With PBEsol + spin-orbit coupling, we obtain for Hf2Au (I4/mmm) an a-axis plasma energy of 3.8 eV and a c-axis plasma frequency of 3.4 eV.

Calculations on Bi2CuZr6 (P-62m) with r2SCAN meta-GGA yield an a-axis plasma energy of 1.7 eV and a c-axis plasma frequency of 4.1 eV.

With r2SCAN meta-GGA, we obtain for OZr3 (R-3c) an a-axis plasma energy of 1.8 eV and a c-axis plasma frequency of 2.7 eV.

With r2SCAN meta-GGA, we obtain for TbCo2Si2 (I4/mmm) a plasma energy ħω_p of 4.1 eV, a root-mean-square Fermi velocity of 0.47 ×10⁶ m/s, a N(EF) for both spins of 0.43 per eV per atom, an electron–phonon coupling constant λ of 0.18, a transport e-ph coupling strength (λtr) of 0.20 and a median phonon energy weighted by α_tr²F(ω)/ω of 23 meV.

With r2SCAN meta-GGA, we obtain for Er4Sb3 (I-43d) a plasma energy ħω_p of 2.4 eV, a root-mean-square Fermi velocity of 0.25 ×10⁶ m/s, a N(EF) for both spins of 0.93 per eV per atom, an electron–phonon coupling constant λ of 0.56, a transport e-ph coupling strength (λtr) of 0.59 and a median phonon energy weighted by α_tr²F(ω)/ω of 9.5 meV.

Calculations on NTi2Zr (Cmmm) with r2SCAN meta-GGA yield a plasma energy ħω_p of 3.5 eV, a root-mean-square Fermi velocity of 0.44 ×10⁶ m/s, a N(EF) for both spins of 0.37 per eV per atom, an electron–phonon coupling constant λ of 0.23, a transport e-ph coupling strength (λtr) of 0.28 and a median phonon energy weighted by α_tr²F(ω)/ω of 26 meV.

Calculations on As2LaPt2Sr (P-3m1) with PBEsol + spin-orbit coupling yield an a-axis plasma energy of 4.2 eV and a c-axis plasma frequency of 0.77 eV.

Calculations on InPt5Si (P4/mmm) with r2SCAN meta-GGA yield a plasma energy ħω_p of 4.6 eV, a root-mean-square Fermi velocity of 0.54 ×10⁶ m/s, a N(EF) for both spins of 0.44 per eV per atom, an electron–phonon coupling constant λ of 0.30, a transport e-ph coupling strength (λtr) of 0.31 and a median phonon energy weighted by α_tr²F(ω)/ω of 10 meV.

Calculations on B2CRh2Y (I4/mmm) with r2SCAN meta-GGA yield an a-axis plasma energy of 4.8 eV and a c-axis plasma frequency of 4.4 eV.

Calculations on Sc4As3Se (Cmmm) with r2SCAN meta-GGA yield an a-axis plasma energy of 3.8 eV, a b-axis plasma energy of 3.8 eV and a c-axis plasma frequency of 3.9 eV.

With r2SCAN meta-GGA, we obtain for OZr6 (P-31m) an a-axis plasma energy of 2.4 eV and a c-axis plasma frequency of 3.7 eV.

With r2SCAN meta-GGA, we obtain for Nb3Te4 (P6_3/m) an a-axis plasma energy of 0.46 eV and a c-axis plasma frequency of 2.8 eV.